Computed values

| Compound | Space group | Functional | Result |
|---|---|---|---|
| CdRhCsH6 | P312, no. 149 | r²SCAN | electron mass m* in the basal (ab) plane 0.97 m₀; electron effective mass m_e* along the c direction 2.3 m₀ |
| Y2Ba3O6 | I4/mmm, no. 139 | r²SCAN | electron mass m* in the basal (ab) plane 0.88 m₀ |
| TaBiCaO6 | P-31c, no. 163 | r²SCAN | electron mass m* in the basal (ab) plane 0.52 m₀; electron effective mass m_e* along the c direction 11 m₀ |
| TiNiMg30O32 | P4/mmm, no. 123 | r²SCAN+U | electron effective mass m_e* along the c direction 5.2 m₀ |
| CIPS (InCuP2S6) | Cc, no. 9 | r²SCAN+rVV10 | effective mass m_n* for electrons 10° away from the a axis 0.26 m₀; electron effective mass along b 0.29 m₀; m_e* (10° from c*) 0.88 m₀ |
| C19H13ClO | Pc | r²SCAN+rVV10 | electron effective mass m_e* along the c direction 3.0 m₀ |
| C16H18Cu4I4N6 | P-1, no. 2 | r²SCAN+rVV10 | effective mass m_n* for electrons 5° away from the a axis 7.4 m₀; electron effective mass at 2° from the b axis 9.2 m₀ |
| SnBa2Se3F2 | Pnma, no. 62 | r²SCAN+rVV10 | electron effective mass along [100] 0.87 m₀; electron effective mass m_e* along the c direction 1.0 m₀; electron effective mass along b 5.7 m₀ |